CaO₁₀P₂Ti₂ (#43) was studied in r²SCAN (remark: without LO-TO splitting), where its highest Γ-point phonon frequency equals 1139 cm⁻¹.
Within PET-OMat-S+D3(BJ) (machine-learned potential), KN₂V (#227) (remark: without LO-TO splitting) is found to have a highest Γ-point phonon frequency of 1090 cm⁻¹.
CuIr₃Sr₂ (#166) was studied in PBEsol (remark: without LO-TO splitting), where its highest Γ-point phonon frequency equals 202 cm⁻¹.
Within r²SCAN, As₂AuGe (#12) (at a pressure of 10 GPa) (remark: without LO-TO splitting) is found to have a highest Γ-point phonon frequency of 243 cm⁻¹.
Cl₄GaRb (#62) was studied in r2SCAN+rVV10 (remark: has imaginary modes; without LO-TO splitting), where its highest Γ-point phonon frequency equals 400 cm⁻¹.
Pd4In (Imma) was studied in PET-OMat-S (machine-learned potential) (remark: without LO-TO splitting), where its highest Γ-point phonon frequency equals 211 cm⁻¹.
AlCu₂GaS₂Se₂ (#5) was studied in r²SCAN (remark: without LO-TO splitting), where its highest Γ-point phonon frequency equals 417 cm⁻¹.
Within PET-OMAD-S (machine-learned potential), As₄BeCdSi₂ (#82) (uniaxial [001] strain of -2.25%) (remark: without LO-TO splitting) is found to have a highest Γ-point phonon frequency of 488 cm⁻¹.
Within r²SCAN, Cd6InSb (I4/mmm) (remark: without LO-TO splitting) is found to have a highest Γ-point phonon frequency of 173 cm⁻¹.
Within r²SCAN, BeAg2PbSe4 (I-4) (on the lattice of BeAg2GeSe4) (remark: without LO-TO splitting) is found to have a highest Γ-point phonon frequency of 537 cm⁻¹.
Within PBEsol, La₄N₃ (#139) (remark: without LO-TO splitting) is found to have a highest Γ-point phonon frequency of 339 cm⁻¹.
Within PBEsol, CsLi₃S₂ (#115) (remark: without LO-TO splitting) is found to have a highest Γ-point phonon frequency of 356 cm⁻¹.
Within PET-OMat-S (machine-learned potential), Cl₄Tl₂Yb (#139) (same cell size and shape as Cs₂YbCl₄) (remark: without LO-TO splitting) is found to have a highest Γ-point phonon frequency of 257 cm⁻¹.
Within PBEsol, As₅BGa₄ (#119) (uniaxial [100] strain of -2%) (remark: without LO-TO splitting) is found to have a highest Γ-point phonon frequency of 572 cm⁻¹.
Within PBEsol, Cu₂NiPt (#119) (remark: without LO-TO splitting) is found to have a highest Γ-point phonon frequency of 250 cm⁻¹.
Within r²SCAN, Cu2Al (C2/m) (remark: without LO-TO splitting) is found to have a highest Γ-point phonon frequency of 339 cm⁻¹.
HgI₄Sr₂ (#166) (same cell size and shape as Ca₂HgI₄) was studied in LDA (remark: without LO-TO splitting), where its highest Γ-point phonon frequency equals 190 cm⁻¹.
Within rVV10, HgPSb (#8) (uniaxial [010] strain of +1.6%) (remark: without LO-TO splitting) is found to have a highest Γ-point phonon frequency of 321 cm⁻¹.
GeOSSr (#57) was studied in r²SCAN (remark: without LO-TO splitting), where its highest Γ-point phonon frequency equals 627 cm⁻¹.
Within r²SCAN, CdLiO₄P (#33) (remark: without LO-TO splitting) is found to have a highest Γ-point phonon frequency of 1121 cm⁻¹.
Within r2SCAN+rVV10, C₁₂H₁₀MnN₄O₁₀ (#15) (remark: without LO-TO splitting) is found to have a highest Γ-point phonon frequency of 3194 cm⁻¹.
B₂NiRe (#38) was studied in MACE-MPA-0 (machine-learned potential) (remark: doubtful: it relaxed to a cell whose proportions differ from the given one's by over 8%; without LO-TO splitting), where its highest Γ-point phonon frequency equals 502 cm⁻¹.
Within r2SCAN+D3(BJ), S₄WZr (#187) (remark: without LO-TO splitting) is found to have a highest Γ-point phonon frequency of 416 cm⁻¹.
Within PBEsol, ScBi2AlGaN5 (Cm) (remark: without LO-TO splitting) is found to have a highest Γ-point phonon frequency of 727 cm⁻¹.